Within DFT-r2SCAN, WC-type OsB is found to have a unit cell volume (2 atoms) of 20.64 Å³.
GeSi₄C₄Sn in No. 8 was studied in PET-MAD-S 1.6 (machine-learned potential), where its cell volume equals 259.2 Å³, its number of formula units Z equals 2 and its volume per atom equals 12.96 Å³.
Zn₂TeS in No. 33 was studied in r²SCANh, where its unit-cell volume equals 379.5 Å³ and its number of formula units Z equals 4.
delafossite CuInO₂ was studied in DFT-PBEsol, where its unit cell volume (hexagonal axes, Z = 3) equals 163.6 Å³.
KBaMg₂AgAs₃ in No. 186 was studied in DFT-PBEsol, where its volume of the unit cell (16 atoms) equals 428.2 Å³.
Within r²SCAN+rVV10, Sn₄TeS₃ in No. 2 is found to have a volume of the unit cell of 430.1 Å³ and a number of formula units Z of 2.
Within DFT-PBEsol, CdO in No. 87 is found to have a conventional cell volume of 305.4 Å³, a number of atoms in the cell of 16 and a volume per atom of 19.09 Å³.
Within DFT-PBE, Pb₂HfTiO₆ in No. 25 is found to have a cell volume V (10 atoms) of 140.1 Å³ and a volume per atom of 14.01 Å³.